{"compound": "VRh4Zn2Sn", "space_group": "P4/mmm, #123", "method": "r2SCAN", "plasma energy [eV]": 1.90, "Fermi velocity vF (rms) [×10⁵ m/s]": 2.86, "resistivity–mean free path product (ρλ) [×10⁻¹⁶ Ω m²]": 43.7, "minimum plasma energy ħω_p [eV]": 1.85, "maximum plasma frequency [eV]": 1.93, "figure of merit ρλ along the optimal transport axis [×10⁻¹⁶ Ω m²]": 39.5}
{"compound": "Hf2FeAl", "space_group": "P4/mmm", "method": "r2SCAN", "plasma energy [eV]": 2.90, "Fermi velocity vF (rms) [×10⁵ m/s]": 3.34, "resistivity–mean free path product (ρλ) [×10⁻¹⁶ Ω m²]": 21.4, "minimum plasma energy ħω_p [eV]": 2.12, "maximum plasma frequency [eV]": 3.22, "figure of merit ρλ along the optimal transport axis [×10⁻¹⁶ Ω m²]": 17.9}
{"compound": "La6RhIr3", "space_group": "P2_1/m, #11", "method": "r2SCAN", "plasma energy [eV]": 1.78, "Fermi velocity vF (rms) [×10⁵ m/s]": 2.62, "resistivity–mean free path product (ρλ) [×10⁻¹⁶ Ω m²]": 43.4, "minimum plasma energy ħω_p [eV]": 1.64, "maximum plasma frequency [eV]": 1.92, "figure of merit ρλ along the optimal transport axis [×10⁻¹⁶ Ω m²]": 38.5}
{"compound": "Ti3Au2Al3", "space_group": "Pmmm", "method": "r2SCAN", "plasma energy [eV]": 2.63, "Fermi velocity vF (rms) [×10⁵ m/s]": 3.22, "resistivity–mean free path product (ρλ) [×10⁻¹⁶ Ω m²]": 26.2, "minimum plasma energy ħω_p [eV]": 2.19, "maximum plasma frequency [eV]": 3.22, "figure of merit ρλ along the optimal transport axis [×10⁻¹⁶ Ω m²]": 17.7}
{"compound": "Y2SnTe", "space_group": "P4/mmm", "method": "r2SCAN+rVV10", "plasma energy [eV]": 2.70, "Fermi velocity vF (rms) [×10⁵ m/s]": 5.95, "resistivity–mean free path product (ρλ) [×10⁻¹⁶ Ω m²]": 42.3, "minimum plasma energy ħω_p [eV]": 2.67, "maximum plasma frequency [eV]": 2.76, "figure of merit ρλ along the optimal transport axis [×10⁻¹⁶ Ω m²]": 41.0}
{"compound": "ZrTaP", "space_group": "Pnma, #62", "method": "r2SCAN", "plasma energy [eV]": 3.26, "Fermi velocity vF (rms) [×10⁵ m/s]": 3.87, "resistivity–mean free path product (ρλ) [×10⁻¹⁶ Ω m²]": 19.5, "minimum plasma energy ħω_p [eV]": 2.95, "maximum plasma frequency [eV]": 3.42, "figure of merit ρλ along the optimal transport axis [×10⁻¹⁶ Ω m²]": 17.2}
{"compound": "Ni3GeP", "space_group": "Cm, #8", "method": "r2SCAN", "plasma energy [eV]": 3.66, "Fermi velocity vF (rms) [×10⁵ m/s]": 3.56, "resistivity–mean free path product (ρλ) [×10⁻¹⁶ Ω m²]": 14.4, "minimum plasma energy ħω_p [eV]": 2.98, "maximum plasma frequency [eV]": 4.32, "figure of merit ρλ along the optimal transport axis [×10⁻¹⁶ Ω m²]": 11.4}
{"compound": "CaMg10Ag2", "space_group": "Fmmm, #69", "method": "r2SCAN", "plasma energy [eV]": 5.30, "Fermi velocity vF (rms) [×10⁵ m/s]": 7.00, "resistivity–mean free path product (ρλ) [×10⁻¹⁶ Ω m²]": 13.4, "minimum plasma energy ħω_p [eV]": 5.21, "maximum plasma frequency [eV]": 5.47, "figure of merit ρλ along the optimal transport axis [×10⁻¹⁶ Ω m²]": 13.2}
{"compound": "TaNb2Mo", "space_group": "F-43m, #216", "method": "r2SCAN", "plasma energy [eV]": 8.42, "Fermi velocity vF (rms) [×10⁵ m/s]": 6.64, "resistivity–mean free path product (ρλ) [×10⁻¹⁶ Ω m²]": 4.96}
{"compound": "ScZr4P5", "space_group": "I4/mmm, #139", "method": "r2SCAN", "plasma energy [eV]": 5.69, "Fermi velocity vF (rms) [×10⁵ m/s]": 7.40, "resistivity–mean free path product (ρλ) [×10⁻¹⁶ Ω m²]": 11.9, "minimum plasma energy ħω_p [eV]": 5.21, "maximum plasma frequency [eV]": 5.91, "figure of merit ρλ along the optimal transport axis [×10⁻¹⁶ Ω m²]": 10.7}
{"compound": "TaNbGe", "space_group": "Pnma, #62", "method": "r2SCAN", "plasma energy [eV]": 3.19, "Fermi velocity vF (rms) [×10⁵ m/s]": 4.51, "resistivity–mean free path product (ρλ) [×10⁻¹⁶ Ω m²]": 22.9, "minimum plasma energy ħω_p [eV]": 2.67, "maximum plasma frequency [eV]": 3.53, "figure of merit ρλ along the optimal transport axis [×10⁻¹⁶ Ω m²]": 19.2}
{"compound": "Co4ZnAl5", "space_group": "P4/mmm, #123", "method": "r2SCAN", "plasma energy [eV]": 3.74, "Fermi velocity vF (rms) [×10⁵ m/s]": 5.30, "resistivity–mean free path product (ρλ) [×10⁻¹⁶ Ω m²]": 19.3, "minimum plasma energy ħω_p [eV]": 2.08, "maximum plasma frequency [eV]": 4.34, "figure of merit ρλ along the optimal transport axis [×10⁻¹⁶ Ω m²]": 14.6}
{"compound": "Pd4CuAl", "space_group": "C2/m", "method": "r2SCAN", "plasma energy [eV]": 6.08, "Fermi velocity vF (rms) [×10⁵ m/s]": 7.92, "resistivity–mean free path product (ρλ) [×10⁻¹⁶ Ω m²]": 10.7, "minimum plasma energy ħω_p [eV]": 5.60, "maximum plasma frequency [eV]": 6.61, "figure of merit ρλ along the optimal transport axis [×10⁻¹⁶ Ω m²]": 8.99}
{"compound": "Pr9Sb5O5", "space_group": "P4/n, #85", "method": "r2SCAN+rVV10", "plasma energy [eV]": 2.04, "Fermi velocity vF (rms) [×10⁵ m/s]": 3.95, "resistivity–mean free path product (ρλ) [×10⁻¹⁶ Ω m²]": 50.5, "minimum plasma energy ħω_p [eV]": 1.06, "maximum plasma frequency [eV]": 2.38, "figure of merit ρλ along the optimal transport axis [×10⁻¹⁶ Ω m²]": 38.2}
{"compound": "La6InSi2", "space_group": "Immm, #71", "method": "r2SCAN", "plasma energy [eV]": 1.41, "Fermi velocity vF (rms) [×10⁵ m/s]": 1.81, "resistivity–mean free path product (ρλ) [×10⁻¹⁶ Ω m²]": 48.2, "minimum plasma energy ħω_p [eV]": 1.17, "maximum plasma frequency [eV]": 1.59, "figure of merit ρλ along the optimal transport axis [×10⁻¹⁶ Ω m²]": 39.7}
{"compound": "Ca2MgCu4Ga3", "space_group": "P-4m2, #115", "method": "r2SCAN", "plasma energy [eV]": 5.48, "Fermi velocity vF (rms) [×10⁵ m/s]": 6.84, "resistivity–mean free path product (ρλ) [×10⁻¹⁶ Ω m²]": 11.7, "minimum plasma energy ħω_p [eV]": 4.20, "maximum plasma frequency [eV]": 6.03, "figure of merit ρλ along the optimal transport axis [×10⁻¹⁶ Ω m²]": 9.71}